* orthorhombic ordered Sr0.5Ca0.5TiO3 (Pmn2_1): SevenNet-0 (machine-learned potential) volume of the unit cell (20 atoms) 238.6 Å³, volume per atom 11.93 Å³
* InAlO3 (R3c): SevenNet-l3i5 (machine-learned potential) volume of the unit cell (hexagonal axes) 316.8 Å³, number of formula units Z 6, volume per atom 10.56 Å³
* rhombohedral ZnMn4S5 (R3m): r2SCAN+rVV10 volume of the unit cell (hexagonal axes) 1240 Å³, number of atoms in the cell 60, volume per atom 20.67 Å³
* β-GaSe (P63/mmc): PBE+D3 volume of the unit cell (8 atoms) 201.0 Å³